Simulation summary

Task: estimate the DFT (r2SCAN) result for Y₇Rh₂Se₂ (yttrium rhodium selenide) [Imm2].
Answer: Vzz at the Rh nucleus 10.9 ×10²¹ V/m² and (Vxx − Vyy)/Vzz at the Rh site 0.86

Task: estimate the DFT (r2SCAN) result for NdCoSb₃ (neodymium cobalt antimonide) [Pbcm].
Answer: Vzz at the Co nucleus 1.80 ×10²¹ V/m², (Vxx − Vyy)/Vzz at the Co site 0.56, magnitude of CQ(Co) 18.2 MHz and max. NQR freq. (Co) 3.78 MHz

Q: What does DFT (r2SCAN) give for the Ti-Pd-Au compound Ti₂Pd₈Au [C2/m]?
A: The Vzz at the Ti nucleus is 0.78 ×10²¹ V/m², the (Vxx − Vyy)/Vzz at the Ti site is 0.80, the magnitude of CQ(Ti) is 4.66 MHz and the max. NQR freq. (Ti) is 0.931 MHz.

Task: estimate the DFT (r2SCAN) result for L10 FePt.
Answer: Vzz at the Fe nucleus 2.41 ×10²¹ V/m² and (Vxx − Vyy)/Vzz at the Fe site 0.00

Q: What does DFT (r2SCAN) give for AgCr₄SnSe₈ (silver chromium tin selenide) [F-43m]?
A: The Vzz at the Ag nucleus is 0.00 ×10²¹ V/m², the Vzz at the Cr nucleus is -1.45 ×10²¹ V/m², the (Vxx − Vyy)/Vzz at the Cr site is 0.00, the magnitude of CQ(Cr) is 5.27 MHz, the max. NQR freq. (Cr) is 2.64 MHz and the Vzz at the Sn nucleus is 0.00 ×10²¹ V/m².

Task: estimate the DFT (r2SCAN) result for Ti₃SnH₂ (titanium tin hydride) [Ama2].
Answer: Vzz at the Sn nucleus 1.58 ×10²¹ V/m² and (Vxx − Vyy)/Vzz at the Sn site 0.43

Task: estimate the DFT (r2SCAN) result for Zr₂Ni₂₁B₆ (zirconium nickel boride) [Fm-3m].
Answer: Vzz at the Zr nucleus 0.00 ×10²¹ V/m², Vzz at the B nucleus 0.25 ×10²¹ V/m², (Vxx − Vyy)/Vzz at the B site 0.00, magnitude of CQ(B) 0.242 MHz and max. NQR freq. (B) 0.121 MHz

Q: What does DFT (r2SCAN) give for TiNbPdCu [P4mm]?
A: The Vzz at the Ti nucleus is 1.41 ×10²¹ V/m², the (Vxx − Vyy)/Vzz at the Ti site is 0.00, the magnitude of CQ(Ti) is 8.39 MHz, the max. NQR freq. (Ti) is 1.80 MHz, the Vzz at the Nb nucleus is 2.94 ×10²¹ V/m² and the (Vxx − Vyy)/Vzz at the Nb site is 0.00.